DFT results

[r2SCAN] Gd5Sn3 in P6_3/mcm, No. 193: energy above hull = 20 meV/atom, cohesive energy = 4.56 eV/atom, states at Fermi level = 0.29 per eV per atom, unenhanced Sommerfeld coefficient = 5.52 mJ/(mol K²), density = 7.98 g/cm³, formation energy with spin-orbit coupling = -0.826 eV/atom
[r2SCAN] Sr2Ir in C2/m, No. 12: energy above hull = 106 meV/atom, cohesive energy = 3.73 eV/atom, states at Fermi level = 0.51 per eV per atom, unenhanced Sommerfeld coefficient = 3.63 mJ/(mol K²), density = 6.40 g/cm³, formation energy with spin-orbit coupling = -0.138 eV/atom
[r2SCAN] ScTi3Cu2 in P4mm, No. 99: energy above hull = 77 meV/atom, cohesive energy = 4.38 eV/atom, states at Fermi level = 0.77 per eV per atom, unenhanced Sommerfeld coefficient = 10.92 mJ/(mol K²), density = 5.39 g/cm³
[r2SCAN] FeRhPt in Cmcm, No. 63: energy above hull = 54 meV/atom, cohesive energy = 5.47 eV/atom, states at Fermi level = 0.62 per eV per atom, unenhanced Sommerfeld coefficient = 4.38 mJ/(mol K²), density = 13.96 g/cm³, formation energy with spin-orbit coupling = -0.198 eV/atom
[r2SCAN] Sc3Au4Al7 in C2/m, No. 12: energy above hull = 7 meV/atom, cohesive energy = 4.30 eV/atom, states at Fermi level = 0.32 per eV per atom, unenhanced Sommerfeld coefficient = 10.4 mJ/(mol K²), density = 7.43 g/cm³, formation energy with spin-orbit coupling = -0.693 eV/atom
[r2SCAN] K3NaRh2O6 in C2/m: energy above hull = 3 meV/atom, cohesive energy = 3.95 eV/atom, states at Fermi level = 0.06 per eV per atom, unenhanced Sommerfeld coefficient = 1.6 mJ/(mol K²), density = 4.70 g/cm³
[r²SCAN+rVV10] RbBr2Cl4 in I-42d: energy above hull = 48 meV/atom, cohesive energy = 2.04 eV/atom, states at Fermi level = 0.25 per eV per atom, unenhanced Sommerfeld coefficient = 4.13 mJ/(mol K²), density = 3.05 g/cm³
[r2SCAN] La2CoPt3As4 in P-4m2, No. 115: energy above hull = 95 meV/atom, cohesive energy = 5.08 eV/atom, states at Fermi level = 0.21 per eV per atom, unenhanced Sommerfeld coefficient = 4.9 mJ/(mol K²), density = 10.5 g/cm³, formation energy with spin-orbit coupling = -0.952 eV/atom
[r2SCAN] La2AgAuGe2 in P-6m2, No. 187: energy above hull = 6 meV/atom, cohesive energy = 4.49 eV/atom, states at Fermi level = 0.16 per eV per atom, unenhanced Sommerfeld coefficient = 2.22 mJ/(mol K²), density = 8.36 g/cm³, formation energy with spin-orbit coupling = -0.852 eV/atom
[r2SCAN] Mg2Rh3Al in Cmmm, No. 65: energy above hull = 2 meV/atom, cohesive energy = 4.64 eV/atom, states at Fermi level = 0.35 per eV per atom, unenhanced Sommerfeld coefficient = 4.98 mJ/(mol K²), density = 7.52 g/cm³
[r2SCAN] SrNb4O6 in P4/mmm, No. 123: energy above hull = 12 meV/atom, cohesive energy = 6.69 eV/atom, states at Fermi level = 0.21 per eV per atom, unenhanced Sommerfeld coefficient = 5.6 mJ/(mol K²), density = 6.52 g/cm³
[r2SCAN] Sc2PtSb in Amm2, No. 38: energy above hull = 83 meV/atom, cohesive energy = 5.21 eV/atom, states at Fermi level = 0.38 per eV per atom, unenhanced Sommerfeld coefficient = 3.56 mJ/(mol K²), density = 7.95 g/cm³, formation energy with spin-orbit coupling = -1.122 eV/atom